Task: estimate the r2SCAN+rVV10 result for SiCaON glass (29.9 at.% Si, 7.9 at.% Ca, 51 at.% O and 11.2 at.% N) (remark: a learned potential made the glass).
Answer: harmonic phonon specific heat at 500 K 0.936 J g⁻¹ K⁻¹ and harmonic phonon specific heat at 600 K 0.994 J g⁻¹ K⁻¹

Task: estimate the r2SCAN+rVV10 result for amorphous C65Si17N11H7 at 2.891 g/cm³ (remark: a learned potential made the glass; the alloy has partly unmixed).
Answer: harmonic phonon specific heat at 100 K 0.124 J g⁻¹ K⁻¹, harmonic phonon specific heat at 150 K 0.271 J g⁻¹ K⁻¹, harmonic phonon specific heat at 200 K 0.428 J g⁻¹ K⁻¹, harmonic phonon specific heat at 250 K 0.582 J g⁻¹ K⁻¹, harmonic phonon specific heat at 300 K 0.725 J g⁻¹ K⁻¹ and harmonic phonon specific heat at 400 K 0.963 J g⁻¹ K⁻¹

Q: What does r2SCAN+rVV10 give for amorphous Hf74Ti26 oxide (remark: a learned potential made the glass)?
A: The harmonic phonon specific heat at 100 K is 0.128 J g⁻¹ K⁻¹, the harmonic phonon specific heat at 150 K is 0.195 J g⁻¹ K⁻¹, the harmonic phonon specific heat at 200 K is 0.248 J g⁻¹ K⁻¹, the harmonic phonon specific heat at 250 K is 0.288 J g⁻¹ K⁻¹, the harmonic phonon specific heat at 300 K is 0.317 J g⁻¹ K⁻¹ and the harmonic phonon specific heat at 400 K is 0.355 J g⁻¹ K⁻¹.

Q: What does r2SCAN+rVV10 give for aluminum silicon calcium oxide glass (Al$_{0.58}$Si$_{0.28}$Ca$_{0.14}$O$_{1.57}$) (remark: a learned potential made the glass)?
A: The harmonic phonon specific heat at 100 K is 0.255 J g⁻¹ K⁻¹, the harmonic phonon specific heat at 150 K is 0.418 J g⁻¹ K⁻¹, the harmonic phonon specific heat at 200 K is 0.556 J g⁻¹ K⁻¹, the harmonic phonon specific heat at 250 K is 0.669 J g⁻¹ K⁻¹, the harmonic phonon specific heat at 300 K is 0.760 J g⁻¹ K⁻¹ and the harmonic phonon specific heat at 400 K is 0.890 J g⁻¹ K⁻¹.